Calculated properties

- CaPd12Bi3 (P4/mmm): r2SCAN meta-GGA (remark: metallic, and in good metals electrons carry most of the heat) bulk over shear modulus 3.03, longitudinal sound speed 4.03 km/s, transverse sound speed 1.93 km/s, mean sound speed 2.17 km/s, Debye temperature 251 K, minimum lattice thermal conductivity 0.66 W/(m K)
- magnesium tantalum boride MgTa2B6 (No. 191): r2SCAN meta-GGA (remark: metallic, and in good metals electrons carry most of the heat) bulk over shear modulus 1.09, longitudinal sound speed 8.00 km/s, transverse sound speed 5.14 km/s, mean sound speed 5.64 km/s, Debye temperature 806 K, minimum lattice thermal conductivity 2.3 W/(m K)
- ZnGa2S4 (zinc thiogallate) (No. 111): r2SCAN meta-GGA bulk over shear modulus 1.67, longitudinal sound speed 5.24 km/s, transverse sound speed 3.02 km/s, mean sound speed 3.36 km/s, Debye temperature 364 K, minimum lattice thermal conductivity 0.83 W/(m K)
- Sr2Zn4Ge3Si (No. 115): r2SCAN meta-GGA (remark: metallic, and in good metals electrons carry most of the heat) bulk over shear modulus 1.81, longitudinal sound speed 4.52 km/s, transverse sound speed 2.55 km/s, mean sound speed 2.83 km/s, Debye temperature 311 K, minimum lattice thermal conductivity 0.73 W/(m K)
- intermetallic Ca3RhZn (No. 59): r2SCAN meta-GGA (remark: metallic, and in good metals electrons carry most of the heat) bulk over shear modulus 2.53, longitudinal sound speed 3.69 km/s, transverse sound speed 1.88 km/s, mean sound speed 2.10 km/s, Debye temperature 210 K, minimum lattice thermal conductivity 0.47 W/(m K)
- intermetallic Sc4CoPt3 (No. 139): r2SCAN meta-GGA (remark: metallic, and in good metals electrons carry most of the heat) bulk over shear modulus 2.98, longitudinal sound speed 4.42 km/s, transverse sound speed 2.13 km/s, mean sound speed 2.39 km/s, Debye temperature 275 K, minimum lattice thermal conductivity 0.72 W/(m K)
- 2H delafossite cuprous aluminate: r2SCAN meta-GGA bulk over shear modulus 2.13, longitudinal sound speed 7.72 km/s, transverse sound speed 4.15 km/s, mean sound speed 4.63 km/s, Debye temperature 642 K, minimum lattice thermal conductivity 1.9 W/(m K)
- neodymium molybdenum oxide Nd2Mo2O7 (No. 88): r2SCAN+U bulk over shear modulus 2.21, longitudinal sound speed 6.73 km/s, transverse sound speed 3.57 km/s, mean sound speed 3.99 km/s, Debye temperature 502 K, minimum lattice thermal conductivity 1.4 W/(m K)
- iron cobalt palladium nitride FeCo2PdN (No. 123): r2SCAN meta-GGA (remark: metallic, and in good metals electrons carry most of the heat) bulk over shear modulus 2.16, longitudinal sound speed 6.22 km/s, transverse sound speed 3.33 km/s, mean sound speed 3.72 km/s, Debye temperature 497 K, minimum lattice thermal conductivity 1.4 W/(m K)
- intermetallic Ni3Pt2 (No. 166): r2SCAN meta-GGA (remark: metallic, and in good metals electrons carry most of the heat) bulk over shear modulus 2.13, longitudinal sound speed 4.98 km/s, transverse sound speed 2.68 km/s, mean sound speed 2.99 km/s, Debye temperature 380 K, minimum lattice thermal conductivity 1.0 W/(m K)
- manganese indium oxide MnIn2O5 (No. 62): r2SCAN+U bulk over shear modulus 2.16, longitudinal sound speed 6.85 km/s, transverse sound speed 3.66 km/s, mean sound speed 4.09 km/s, Debye temperature 542 K, minimum lattice thermal conductivity 1.6 W/(m K)
- NaZnAsO4 (sodium zinc arsenate) (No. 173): r2SCAN meta-GGA bulk over shear modulus 1.77, longitudinal sound speed 4.37 km/s, transverse sound speed 2.48 km/s, mean sound speed 2.75 km/s, Debye temperature 343 K, minimum lattice thermal conductivity 0.91 W/(m K)
- intermetallic Y2PdZn3Al4 (No. 115): r2SCAN meta-GGA (remark: metallic, and in good metals electrons carry most of the heat) bulk over shear modulus 2.11, longitudinal sound speed 5.29 km/s, transverse sound speed 2.86 km/s, mean sound speed 3.19 km/s, Debye temperature 360 K, minimum lattice thermal conductivity 0.88 W/(m K)
- intermetallic Zr2Cu2In (No. 136): r2SCAN meta-GGA (remark: metallic, and in good metals electrons carry most of the heat) bulk over shear modulus 1.91, longitudinal sound speed 5.15 km/s, transverse sound speed 2.86 km/s, mean sound speed 3.18 km/s, Debye temperature 363 K, minimum lattice thermal conductivity 0.89 W/(m K)
- CaGeF6 (P312): r2SCAN meta-GGA bulk over shear modulus 2.17, longitudinal sound speed 4.62 km/s, transverse sound speed 2.47 km/s, mean sound speed 2.76 km/s, Debye temperature 345 K, minimum lattice thermal conductivity 0.94 W/(m K)
- Ti (titanium) (No. 194): r2SCAN meta-GGA (remark: metallic, and in good metals electrons carry most of the heat) bulk over shear modulus 2.50, longitudinal sound speed 6.04 km/s, transverse sound speed 3.09 km/s, mean sound speed 3.46 km/s, Debye temperature 397 K, minimum lattice thermal conductivity 1.0 W/(m K); vs observed: Ti (phase not stated): longitudinal speed of sound 6070 m/s (polycrystal, 293 K, isotropic, unbounded solid), transverse speed of sound 3125 m/s (polycrystal, 293 K, isotropic, unbounded solid); Ti (α, A3, P63/mmc): Debye temperature 415 K
- calcium silver indium nitride Ca4AgInN2 (No. 38): r2SCAN meta-GGA (remark: metallic, and in good metals electrons carry most of the heat) bulk over shear modulus 1.93, longitudinal sound speed 4.55 km/s, transverse sound speed 2.52 km/s, mean sound speed 2.81 km/s, Debye temperature 302 K, minimum lattice thermal conductivity 0.69 W/(m K)
- intermetallic NiPd6Al2 (No. 69): r2SCAN meta-GGA (remark: metallic, and in good metals electrons carry most of the heat) bulk over shear modulus 2.95, longitudinal sound speed 5.02 km/s, transverse sound speed 2.43 km/s, mean sound speed 2.73 km/s, Debye temperature 337 K, minimum lattice thermal conductivity 0.94 W/(m K)
- Mg6Ir7Al16 (Fm-3m): r2SCAN meta-GGA (remark: metallic, and in good metals electrons carry most of the heat) bulk over shear modulus 2.03, longitudinal sound speed 5.79 km/s, transverse sound speed 3.15 km/s, mean sound speed 3.52 km/s, Debye temperature 417 K, minimum lattice thermal conductivity 1.1 W/(m K)
- calcium magnesium vanadium fluoride CaMgVF6 (No. 163): r2SCAN+U bulk over shear modulus 2.36, longitudinal sound speed 6.22 km/s, transverse sound speed 3.24 km/s, mean sound speed 3.62 km/s, Debye temperature 459 K, minimum lattice thermal conductivity 1.3 W/(m K)
- SmScGe (I4/mmm): r2SCAN meta-GGA (remark: metallic, and in good metals electrons carry most of the heat) bulk over shear modulus 1.47, longitudinal sound speed 4.79 km/s, transverse sound speed 2.86 km/s, mean sound speed 3.17 km/s, Debye temperature 326 K, minimum lattice thermal conductivity 0.70 W/(m K)
- scandium manganese iron silicide ScMnFeSi2 (No. 119): r2SCAN meta-GGA (remark: metallic, and in good metals electrons carry most of the heat) bulk over shear modulus 1.91, longitudinal sound speed 6.87 km/s, transverse sound speed 3.82 km/s, mean sound speed 4.25 km/s, Debye temperature 521 K, minimum lattice thermal conductivity 1.4 W/(m K)
- intermetallic Y5HfRh6 (No. 71): r2SCAN meta-GGA (remark: metallic, and in good metals electrons carry most of the heat) bulk over shear modulus 3.73, longitudinal sound speed 4.38 km/s, transverse sound speed 1.95 km/s, mean sound speed 2.20 km/s, Debye temperature 243 K, minimum lattice thermal conductivity 0.64 W/(m K)
- wurtzite InSb (P63mc): r2SCAN+rVV10 bulk over shear modulus 2.06, longitudinal sound speed 3.65 km/s, transverse sound speed 1.98 km/s, mean sound speed 2.21 km/s, Debye temperature 202 K, minimum lattice thermal conductivity 0.40 W/(m K); vs observed: InSb (F-43m): longitudinal speed of sound 3.59 km/s (293 K), transverse speed of sound 1.91 km/s (293 K), Debye temperature 205 K
- lanthanum silver carbide LaAgC (No. 12): r2SCAN meta-GGA (remark: metallic, and in good metals electrons carry most of the heat) bulk over shear modulus 3.18, longitudinal sound speed 3.70 km/s, transverse sound speed 1.74 km/s, mean sound speed 1.96 km/s, Debye temperature 212 K, minimum lattice thermal conductivity 0.53 W/(m K)
- intermetallic Sm3Mn4Sn4 (No. 71): r2SCAN meta-GGA (remark: metallic, and in good metals electrons carry most of the heat) bulk over shear modulus 1.58, longitudinal sound speed 4.22 km/s, transverse sound speed 2.48 km/s, mean sound speed 2.74 km/s, Debye temperature 287 K, minimum lattice thermal conductivity 0.63 W/(m K)
- AgCu2SbTe4 (No. 121): r2SCAN+rVV10 bulk over shear modulus 2.98, longitudinal sound speed 3.51 km/s, transverse sound speed 1.69 km/s, mean sound speed 1.90 km/s, Debye temperature 184 K, minimum lattice thermal conductivity 0.41 W/(m K)
- NaCl-type thulium phosphide: r2SCAN meta-GGA (remark: metallic, and in good metals electrons carry most of the heat) bulk over shear modulus 1.36, longitudinal sound speed 4.98 km/s, transverse sound speed 3.04 km/s, mean sound speed 3.36 km/s, Debye temperature 358 K, minimum lattice thermal conductivity 0.79 W/(m K)
- intermetallic Y2Rh2Au (No. 127): r2SCAN meta-GGA (remark: metallic, and in good metals electrons carry most of the heat) bulk over shear modulus 3.69, longitudinal sound speed 4.08 km/s, transverse sound speed 1.82 km/s, mean sound speed 2.05 km/s, Debye temperature 225 K, minimum lattice thermal conductivity 0.58 W/(m K)
- manganese scandium selenide MnScSe3 (No. 148): r2SCAN meta-GGA (remark: metallic, and in good metals electrons carry most of the heat) bulk over shear modulus 2.71, longitudinal sound speed 4.46 km/s, transverse sound speed 2.22 km/s, mean sound speed 2.49 km/s, Debye temperature 262 K, minimum lattice thermal conductivity 0.62 W/(m K)
- Nb3V2Mo3 (Immm): r2SCAN meta-GGA (remark: metallic, and in good metals electrons carry most of the heat) bulk over shear modulus 2.83, longitudinal sound speed 5.98 km/s, transverse sound speed 2.93 km/s, mean sound speed 3.29 km/s, Debye temperature 390 K, minimum lattice thermal conductivity 1.0 W/(m K)
- potassium manganese oxide KMnO2 (No. 11): r2SCAN+U bulk over shear modulus 2.35, longitudinal sound speed 5.40 km/s, transverse sound speed 2.82 km/s, mean sound speed 3.15 km/s, Debye temperature 382 K, minimum lattice thermal conductivity 1.0 W/(m K)